{"compound": "AgZn2InS4", "space_group": "I-4", "method": "r2SCAN meta-GGA", "mass per unit volume [g/cm³]": 4.57, "E_compound − E_competing phases [meV atom⁻¹]": 13, "cohesive energy per atom [eV/atom]": 3.27}
{"compound": "a-Hf₀.₇₁Si₀.₂₃La₀.₀₆Ox", "method": "r2SCAN+rVV10", "remark": "a learned potential made the glass", "mass density ρm [g/cm³]": 7.602, "E [GPa]": 113.113, "avg. CN of cations": 5.828, "average bond length d_avg [angstrom]": 2.064, "energy of formation [eV/atom]": -3.534}
{"compound": "Hg2NpO4", "space_group": "P-1", "method": "r2SCAN+rVV10", "mass per unit volume [g/cm³]": 10.10, "E_compound − E_competing phases [meV atom⁻¹]": 14, "cohesive energy per atom [eV/atom]": 4.37}
{"compound": "amorphous Ge15S40Te29Se16", "method": "r2SCAN+rVV10", "remark": "a learned potential made the glass", "dens. [g/cm³]": 4.03}